## Ti6TaAl5 (P2/m, monoclinic)
r2SCAN results
cell volume: 195.9 Å³
number of formula units Z: 1